Simulation summary

We ran r2SCAN+rVV10 on C14H9CuNO5 (P21) and found that its electrons per atom (filled shells, N 2p) is 2.8, its band centre from the valence band top (filled shells, N 2p) is -5.87 eV, its electrons per atom (filled shells, H 1s) is 0.7, its band centre from the valence band top (filled shells, H 1s) is -6.06 eV, its electrons per atom (filled shells, Cu 3d) is 9.2 and its band centre from the valence band top (filled shells, Cu 3d) is -1.86 eV.

When Tb2PtAl6Si4 (R-3m) is calculated with r2SCAN, the electrons per atom (filled shells, Tb 5d) is 2.2, the band centre from the Fermi level (filled shells, Tb 5d) is -2.99 eV, the electrons per atom (filled shells, Pt 5d) is 9.0, the band centre from the Fermi level (filled shells, Pt 5d) is -4.82 eV, the electrons per atom (filled shells, Al 3p) is 2.0 and the band centre from the Fermi level (filled shells, Al 3p) is -4.54 eV.

When Ca2Rh2Si (C2/c) is calculated with r2SCAN, the electrons per atom (filled shells, Rh 4d) is 8.7, the band centre from the Fermi level (filled shells, Rh 4d) is -2.40 eV, the electrons per atom (filled shells, Si 3p) is 2.9 and the band centre from the Fermi level (filled shells, Si 3p) is -3.56 eV.

When GdAgOSe (P4bm) is calculated with r2SCAN, the electrons per atom (filled shells, O 2p) is 4.8, the band centre from the valence band top (filled shells, O 2p) is -3.24 eV, the electrons per atom (filled shells, Se 4p) is 4.8 and the band centre from the valence band top (filled shells, Se 4p) is -2.18 eV.

When Sr6Bi2PN (P21/c) is calculated with r2SCAN+rVV10, the electrons per atom (filled shells, N 2p) is 4.9 and the band centre from the valence band top (filled shells, N 2p) is -1.26 eV.

When CaMgO2 (Pnma) is calculated with r2SCAN, the electrons per atom (filled shells, O 2p) is 5.5 and the band centre from the valence band top (filled shells, O 2p) is -1.95 eV.

When Ba3GeO4 (Pmn21) is calculated with r2SCAN, the electrons per atom (filled shells, Ba 5p) is 5.9, the band centre from the valence band top (filled shells, Ba 5p) is -11.54 eV, the electrons per atom (filled shells, Ge 4s) is 1.4, the band centre from the valence band top (filled shells, Ge 4s) is -5.39 eV, the electrons per atom (filled shells, Ge 4p) is 1.5 and the band centre from the valence band top (filled shells, Ge 4p) is -2.79 eV.

We ran r2SCAN+rVV10 on Rb2In2As3 (C2/m) and found that its electrons per atom (filled shells, Rb 4p) is 6.0, its band centre from the Fermi level (filled shells, Rb 4p) is -12.45 eV, its electrons per atom (filled shells, In 5s) is 1.1, its band centre from the Fermi level (filled shells, In 5s) is -6.49 eV, its electrons per atom (filled shells, In 5p) is 1.7 and its electrons per atom (filled shells, As 4s) is 1.6.

When Sc4Ag2ZnIn (R-3m) is calculated with r2SCAN, the electrons per atom (filled shells, In 5s) is 1.3, the band centre from the Fermi level (filled shells, In 5s) is -5.98 eV, the electrons per atom (filled shells, In 5p) is 3.0 and the band centre from the Fermi level (filled shells, In 5p) is -2.18 eV.

When TiOF2 (C2221) is calculated with r2SCAN+rVV10, the electrons per atom (filled shells, Ti 3d) is 1.8, the band centre from the valence band top (filled shells, Ti 3d) is -2.92 eV, the electrons per atom (filled shells, O 2p) is 4.7, the band centre from the valence band top (filled shells, O 2p) is -1.38 eV, the electrons per atom (filled shells, F 2p) is 5.5 and the band centre from the valence band top (filled shells, F 2p) is -2.94 eV.

When Ti4IrZn (C2/m) is calculated with r2SCAN, the electrons per atom (filled shells, Ti 3d) is 3.0, the band centre from the Fermi level (filled shells, Ti 3d) is -1.57 eV, the electrons per atom (filled shells, Ir 5d) is 8.0, the band centre from the Fermi level (filled shells, Ir 5d) is -3.68 eV, the electrons per atom (filled shells, Zn 3d) is 9.9 and the band centre from the Fermi level (filled shells, Zn 3d) is -7.40 eV.

When AgIn3Ga (Cmce) is calculated with r2SCAN, the electrons per atom (filled shells, Ga 4s) is 1.2, the band centre from the Fermi level (filled shells, Ga 4s) is -5.77 eV, the electrons per atom (filled shells, Ga 4p) is 1.9 and the band centre from the Fermi level (filled shells, Ga 4p) is -3.46 eV.

We ran r2SCAN on PdAu6Sn (Amm2) and found that its electrons per atom (filled shells, Sn 5p) is 2.8 and its band centre from the Fermi level (filled shells, Sn 5p) is -4.33 eV.

We ran r2SCAN+rVV10 on Sr8Ag2P (C2/m) and found that its electrons per atom (filled shells, Ag 4d) is 9.9, its band centre from the Fermi level (filled shells, Ag 4d) is -5.08 eV, its electrons per atom (filled shells, P 3p) is 5.0 and its band centre from the Fermi level (filled shells, P 3p) is -2.38 eV.

We ran r2SCAN on CaY2Zn9 (R-3m) and found that its electrons per atom (filled shells, Y 4d) is 2.7, its band centre from the Fermi level (filled shells, Y 4d) is -1.85 eV, its electrons per atom (filled shells, Zn 3d) is 10 and its band centre from the Fermi level (filled shells, Zn 3d) is -7.45 eV.

We ran r2SCAN on BaAu2Ge2 (I4/mmm) and found that its electrons per atom (filled shells, Ge 4p) is 3.2 and its band centre from the Fermi level (filled shells, Ge 4p) is -3.06 eV.

We ran r2SCAN+rVV10 on RuTe8Cl2 (C2/c) and found that its electrons per atom (filled shells, Ru 4d) is 7.5, its band centre from the valence band top (filled shells, Ru 4d) is -2.44 eV, its electrons per atom (filled shells, Te 5s) is 1.9, its band centre from the valence band top (filled shells, Te 5s) is -11.53 eV, its electrons per atom (filled shells, Te 5p) is 3.9 and its band centre from the valence band top (filled shells, Te 5p) is -3.35 eV.

When Ag7Au3In2 (Cmmm) is calculated with r2SCAN, the electrons per atom (filled shells, In 5p) is 2.3 and the band centre from the Fermi level (filled shells, In 5p) is -3.02 eV.

We ran r2SCAN on Y3Rh7P4 (C2/m) and found that its electrons per atom (filled shells, Y 4d) is 2.1, its band centre from the Fermi level (filled shells, Y 4d) is -3.21 eV, its electrons per atom (filled shells, Rh 4d) is 8.3, its band centre from the Fermi level (filled shells, Rh 4d) is -2.95 eV, its electrons per atom (filled shells, P 3p) is 3.5 and its band centre from the Fermi level (filled shells, P 3p) is -4.97 eV.

When BaAl4O7 (Pnma) is calculated with r2SCAN, the electrons per atom (filled shells, Ba 5p) is 5.9, the band centre from the valence band top (filled shells, Ba 5p) is -10.54 eV, the electrons per atom (filled shells, Al 3p) is 0.7, the band centre from the valence band top (filled shells, Al 3p) is -3.02 eV, the electrons per atom (filled shells, O 2p) is 5.3 and the band centre from the valence band top (filled shells, O 2p) is -1.99 eV.

We ran r2SCAN+rVV10 on BaAl4Te7 (Pc) and found that its electrons per atom (filled shells, Ba 5p) is 6.0, its band centre from the valence band top (filled shells, Ba 5p) is -13.47 eV, its electrons per atom (filled shells, Al 3p) is 1.8, its electrons per atom (filled shells, Te 5s) is 1.7, its band centre from the valence band top (filled shells, Te 5s) is -10.51 eV and its electrons per atom (filled shells, Te 5p) is 4.5.

We ran r2SCAN on edgarbaileyite (Hg6Si2O7) and found that its electrons per atom (filled shells, Hg 5d) is 9.9, its band centre from the valence band top (filled shells, Hg 5d) is -5.66 eV, its electrons per atom (filled shells, Si 3p) is 0.9, its band centre from the valence band top (filled shells, Si 3p) is -4.80 eV, its electrons per atom (filled shells, O 2p) is 5.2 and its band centre from the valence band top (filled shells, O 2p) is -3.22 eV.

When BAsO3 (P21/c) is calculated with r2SCAN+rVV10, the electrons per atom (filled shells, O 2p) is 4.9 and the band centre from the valence band top (filled shells, O 2p) is -3.72 eV.

We ran r2SCAN on IrPd2Sb6 (P-31m) and found that its electrons per atom (filled shells, Ir 5d) is 8.2, its band centre from the Fermi level (filled shells, Ir 5d) is -2.92 eV, its electrons per atom (filled shells, Pd 4d) is 9.2, its band centre from the Fermi level (filled shells, Pd 4d) is -4.00 eV, its electrons per atom (filled shells, Sb 5s) is 1.7 and its band centre from the Fermi level (filled shells, Sb 5s) is -9.37 eV.

We ran r2SCAN on Ta8Mn (I4/mmm) and found that its electrons per atom (filled shells, Ta 5d) is 4.1, its band centre from the Fermi level (filled shells, Ta 5d) is -1.82 eV, its electrons per atom (filled shells, Mn 3d) is 5.7 and its band centre from the Fermi level (filled shells, Mn 3d) is -2.23 eV.

When Na2BiPuO6 (R3) is calculated with r2SCAN+U, the electrons per atom (filled shells, Bi 6s) is 1.7, the band centre from the valence band top (filled shells, Bi 6s) is -8.37 eV, the electrons per atom (filled shells, Bi 6p) is 1.2, the band centre from the valence band top (filled shells, Bi 6p) is -4.40 eV, the electrons per atom (filled shells, Pu 6d) is 1.7 and the band centre from the valence band top (filled shells, Pu 6d) is -3.97 eV.

When ordered ScPtIn1.5Ga0.5 (Cm) is calculated with r2SCAN, the electrons per atom (filled shells, In 5p) is 2.3, the band centre from the Fermi level (filled shells, In 5p) is -3.30 eV, the electrons per atom (filled shells, Ga 4s) is 1.1, the band centre from the Fermi level (filled shells, Ga 4s) is -7.05 eV, the electrons per atom (filled shells, Ga 4p) is 2.4 and the band centre from the Fermi level (filled shells, Ga 4p) is -3.46 eV.

We ran r2SCAN on KNa4SbO5 (C2/m) and found that its electrons per atom (filled shells, K 3p) is 5.9, its band centre from the valence band top (filled shells, K 3p) is -12.63 eV, its electrons per atom (filled shells, Sb 5s) is 0.8, its band centre from the valence band top (filled shells, Sb 5s) is -7.16 eV, its electrons per atom (filled shells, Sb 5p) is 1.2 and its band centre from the valence band top (filled shells, Sb 5p) is -3.64 eV.

We ran r2SCAN on SrHf4N6 (Cmcm) and found that its electrons per atom (filled shells, Hf 5d) is 2.0, its band centre from the valence band top (filled shells, Hf 5d) is -3.13 eV, its electrons per atom (filled shells, N 2p) is 4.2 and its band centre from the valence band top (filled shells, N 2p) is -2.50 eV.

When AgPdRhO4 (Imma) is calculated with r2SCAN, the electrons per atom (filled shells, O 2p) is 4.9 and the band centre from the valence band top (filled shells, O 2p) is -4.71 eV.

When HfTi2C (R-3m) is calculated with r2SCAN, the electrons per atom (filled shells, Hf 5d) is 3.1, the band centre from the Fermi level (filled shells, Hf 5d) is -1.30 eV, the electrons per atom (filled shells, Ti 3d) is 2.8, the band centre from the Fermi level (filled shells, Ti 3d) is -2.02 eV, the electrons per atom (filled shells, C 2p) is 3.4 and the band centre from the Fermi level (filled shells, C 2p) is -3.38 eV.

When Sc5Au6Al (Immm) is calculated with r2SCAN, the electrons per atom (filled shells, Sc 3d) is 1.9, the band centre from the Fermi level (filled shells, Sc 3d) is -2.39 eV, the electrons per atom (filled shells, Au 5d) is 9.6, the band centre from the Fermi level (filled shells, Au 5d) is -5.24 eV, the electrons per atom (filled shells, Al 3p) is 2.7 and the band centre from the Fermi level (filled shells, Al 3p) is -3.79 eV.